Simulation summary

1. PdRhMn2 [Cmmm]: r2SCAN resistivity–mean free path product along the worst axis 13.8 ×10⁻¹⁶ Ω m²
2. Sc2BaSb2 [I4/mmm]: r2SCAN+rVV10 resistivity–mean free path product along the worst axis 33.9 ×10⁻¹⁶ Ω m², transport spin polarization 69 %
3. Cu4Pt3 [R-3]: r2SCAN resistivity–mean free path product along the worst axis 12.5 ×10⁻¹⁶ Ω m²
4. Al2Zr6S [P2_1/c]: r2SCAN resistivity–mean free path product along the worst axis 45.8 ×10⁻¹⁶ Ω m²
5. Y2Fe2CP2 [C2/m]: r2SCAN resistivity–mean free path product along the worst axis 37.6 ×10⁻¹⁶ Ω m²
6. ZnRhHo [Pnma]: r2SCAN resistivity–mean free path product along the worst axis 26.7 ×10⁻¹⁶ Ω m²
7. Ni3O5B [P2/m]: r2SCAN+U resistivity–mean free path product along the worst axis 61.8 ×10⁻¹⁶ Ω m², transport spin polarization 100 %
8. Sc4CuZn2Al [R-3m]: r2SCAN resistivity–mean free path product along the worst axis 15.3 ×10⁻¹⁶ Ω m²
9. Ga3Ni2Ti3 [P-62m]: r2SCAN resistivity–mean free path product along the worst axis 26.1 ×10⁻¹⁶ Ω m²
10. Cr8Mo [I4/mmm]: r2SCAN resistivity–mean free path product along the worst axis 37.7 ×10⁻¹⁶ Ω m²
11. CrIrSe4 [P21/c]: r2SCAN resistivity–mean free path product along the worst axis 37.8 ×10⁻¹⁶ Ω m², transport spin polarization -34 %
12. IrCr2Te6 [C2/m]: r2SCAN+rVV10 resistivity–mean free path product along the worst axis 71.0 ×10⁻¹⁶ Ω m²
13. Ga2Zn15Sc2 [R-3m]: r2SCAN resistivity–mean free path product along the worst axis 20.9 ×10⁻¹⁶ Ω m²
14. IrHfGe [P-62m]: r2SCAN resistivity–mean free path product along the worst axis 31.0 ×10⁻¹⁶ Ω m²
15. Ni3CuAl2 [Cmmm]: r2SCAN resistivity–mean free path product along the worst axis 21.6 ×10⁻¹⁶ Ω m²
16. ZnPdY3 [Fmmm]: r2SCAN resistivity–mean free path product along the worst axis 47.6 ×10⁻¹⁶ Ω m², transport spin polarization -15 %
17. La2CaSi2 [P4/mbm]: r2SCAN resistivity–mean free path product along the worst axis 44.2 ×10⁻¹⁶ Ω m²
18. WCoB [Pnma]: r2SCAN resistivity–mean free path product along the worst axis 53.9 ×10⁻¹⁶ Ω m²
19. Ag2Au6Sn [C2/m]: r2SCAN resistivity–mean free path product along the worst axis 16.6 ×10⁻¹⁶ Ω m²
20. TiPd2Zn2In [P-3m1]: r2SCAN resistivity–mean free path product along the worst axis 18.5 ×10⁻¹⁶ Ω m²
21. NiDySi2 [Cmcm]: r2SCAN resistivity–mean free path product along the worst axis 21.2 ×10⁻¹⁶ Ω m²
22. TiSeS [R3m]: r2SCAN+rVV10 resistivity–mean free path product along the worst axis 434 ×10⁻¹⁶ Ω m²
23. La2Ni3IrSi4 [P-4m2]: r2SCAN resistivity–mean free path product along the worst axis 39.8 ×10⁻¹⁶ Ω m²
24. Ni2CoTe3 [P21/m]: r2SCAN+rVV10 resistivity–mean free path product along the worst axis 42.9 ×10⁻¹⁶ Ω m², transport spin polarization 54 %
25. Co2SeS3 [P-3m1]: r2SCAN+rVV10 resistivity–mean free path product along the worst axis 21.1 ×10⁻¹⁶ Ω m²
26. Sc5YS6 [C2/m]: r2SCAN resistivity–mean free path product along the worst axis 11.0 ×10⁻¹⁶ Ω m²
27. BaCa2Mg2Sn2 [R-3m]: r2SCAN resistivity–mean free path product along the worst axis 78.6 ×10⁻¹⁶ Ω m²
28. Na3Sr(O2)4 [Fmmm]: r2SCAN resistivity–mean free path product along the worst axis 69.1 ×10⁻¹⁶ Ω m², transport spin polarization -100 %
29. PtIr3Ge4 [Pm]: r2SCAN resistivity–mean free path product along the worst axis 44.1 ×10⁻¹⁶ Ω m²
30. NbTa4Ti5 [C2/m]: r2SCAN resistivity–mean free path product along the worst axis 17.0 ×10⁻¹⁶ Ω m²
31. Pt15Mn4Ta [P4/mmm]: r2SCAN resistivity–mean free path product along the worst axis 18.5 ×10⁻¹⁶ Ω m², transport spin polarization 6 %
32. Au2Ag6Pd [C2/m]: r2SCAN resistivity–mean free path product along the worst axis 11.2 ×10⁻¹⁶ Ω m²